Calculated properties

InSbS (space group C2/m) by AFQMC → cohesive energy (E_coh) 3.247 eV/atom
triclinic KCoNpN3 (space group P-1, no. 2) by DFT-r2SCAN → cohesive energy (E_coh) 4.73 eV/atom, volumetric mass density 6.17 g cm⁻³, formation energy per atom including spin-orbit coupling -0.706 eV/atom
monoclinic Fe6Al5Ge (space group P2/m, no. 10) by DFT-r2SCAN → cohesive energy (E_coh) 4.30 eV/atom, volumetric mass density 5.85 g cm⁻³
tetragonal MgNiPd6 (space group P4/mmm, no. 123) by DFT-r2SCAN → cohesive energy (E_coh) 4.08 eV/atom, volumetric mass density 10.25 g cm⁻³